DFT-r2SCAN predicts that WNbCo6 [P4/mmm] has a cell volume (Z = 1) of 91.81 Å³.

rSCAN gives Sn₂Au [#225] a cell volume V (Z = 4) of 305.1 Å³.

r²SCAN+rVV10 gives Al₅Mg₂LiTe₁₀ [#82] a cell volume V of 2284 Å³ and a number of formula units Z of 4.

DFT-r2SCAN gives Ru5CuAl6 [Immm] a volume of the conventional unit cell (Z = 2) of 316.6 Å³.

MACE-MPA-0 (machine-learned potential) gives Mg₃SiSe [#156] a volume of the conventional unit cell of 113.1 Å³ and a number of formula units Z of 1.

PET-OMat-S (machine-learned potential) predicts that Al5GaP6 [P31m] has a volume of the unit cell of 250.7 Å³ and a number of atoms in the cell of 12.

MACE-MPA-0 (machine-learned potential) predicts that Al₂Ga₂ScHf₃ [#12] has a volume of the conventional unit cell (Z = 2) of 296.3 Å³.

r²SCAN+rVV10 gives TaAgCs₂S₄ [#22] a cell volume (Z = 8) of 2019 Å³ and a volume per atom of 31.55 Å³.

WC gives MgZnO2 [R3m] a cell volume V (hexagonal axes) of 143.5 Å³ and a number of formula units Z of 3.

DFT-HSE06 predicts that Sc8Si [I4/mmm] has a unit cell volume of 415.1 Å³ and a number of atoms in the cell of 18.

r²SCAN+rVV10 gives Ti₂NiTe₄ [#12] a cell volume V (14 atoms) of 319.1 Å³.

DFT-PBEsol gives Ni₃Ti [#225] a unit-cell volume of 183.3 Å³, a number of formula units Z of 4 and a volume per atom of 11.45 Å³.

DFT-HSE06 gives WTa₃HfB₅O₂₀ [#109] a cell volume V (120 atoms) of 1060 Å³ and a volume per atom of 8.830 Å³.

DFT-PBEsol gives GaCdInF₆ [#149] a cell volume (9 atoms) of 152.5 Å³.

PET-MAD-S 1.6 (machine-learned potential) gives ordered Zr₀.₅Ti₀.₅O₂ [#65] a unit cell volume of 139.4 Å³ and a number of atoms in the cell of 12.

DFT-r2SCAN predicts that GaAuMg [#62] has a cell volume V (Z = 4) of 216.4 Å³.

GFN1-xTB (tight binding) predicts that B₄P₂AsSb [#156] has a volume of the unit cell of 106.7 Å³ and a number of formula units Z of 1.

DFT-r2SCAN gives Ni₂PdRuSi₂ [#99] a conventional cell volume of 73.41 Å³, a number of formula units Z of 1 and a volume per atom of 12.23 Å³.

DFT-PBEsol gives Fe₇Hf₂ [#12] a volume of the unit cell of 233.7 Å³ and a number of atoms in the cell of 18.

DFT-PBEsol gives TiSnAg₂Te₄ [#42] a conventional cell volume (32 atoms) of 1033 Å³.

DFT-r2SCAN gives HgSrBaSi [#216] a cell volume V of 509.3 Å³ and a number of atoms in the cell of 16.

DFT-PBEsol predicts that V₄Ta₃ [#139] has a volume of the conventional unit cell of 210.2 Å³ and a number of atoms in the cell of 14.

HSE12s gives AgCo₂Mg₆ [#164] a volume of the conventional unit cell (Z = 1) of 170.2 Å³.

DFT-r2SCAN predicts that high quartz (SiO₂) has a volume of the unit cell (9 atoms) of 123.0 Å³ and a volume per atom of 13.67 Å³.